DFT results

We ran PBEsol+DMFT at 600 K on double perovskite Sr2CoTeO6 and found that its magnetic ions' share of the states at the poorer edge of the gap by DMFT, taken as 0 if there is no gap or a wide band sets it is 8 % and its mean lasting moment of the Co atoms by DMFT is 2.8 μB. When infinite-layer CaCuO2 (u: 12.0, double counting: following, kelvin: 600) is calculated with PBEsol+DMFT at 600 K with U = 12 eV, the magnetic ions' share of the states at the poorer edge of the gap by DMFT, taken as 0 if there is no gap or a wide band sets it is 59 %. When Ni7O8 (space group Fm-3m, No. 225) (double counting: fixed, kelvin: 600) is calculated with PBEsol+DMFT at 600 K with no U on the anions and a fixed double counting, the magnetic ions' share of the states at the poorer edge of the gap by DMFT, taken as 0 if there is no gap or a wide band sets it is 25 %. We ran PBEsol+DMFT at 600 K on CuMn2F6 (space group Cmmm, No. 65) (double counting: following, kelvin: 600) and found that its magnetic ions' share of the states at the poorer edge of the gap by DMFT, taken as 0 if there is no gap or a wide band sets it is 3 %. We ran PBEsol+DMFT at 600 K on cubic barium ruthenate (double counting: following, kelvin: 600) and found that its magnetic ions' share of the states at the poorer edge of the gap by DMFT, taken as 0 if there is no gap or a wide band sets it is 0.0 %. We ran PBEsol+DMFT at 600 K on spinel Li2MnCl4 (double counting: following, kelvin: 600) and found that its magnetic ions' share of the states at the poorer edge of the gap by DMFT, taken as 0 if there is no gap or a wide band sets it is 48 % and its mean lasting moment of the Mn atoms by DMFT is 4.9 μB. When La2CuNiO6 (space group R-3, No. 148) (double counting: fixed, kelvin: 600) is calculated with PBEsol+DMFT at 600 K with a fixed double counting, the magnetic ions' share of the states at the poorer edge of the gap by DMFT, taken as 0 if there is no gap or a wide band sets it is 0.0 %. We ran PBEsol+DMFT at 600 K on Co3Si2O5(OH)4 (space group P31m) (double counting: following, kelvin: 600) and found that its magnetic ions' share of the states at the poorer edge of the gap by DMFT, taken as 0 if there is no gap or a wide band sets it is 0.0 % and its mean lasting moment of the Co atoms by DMFT is 2.9 μB.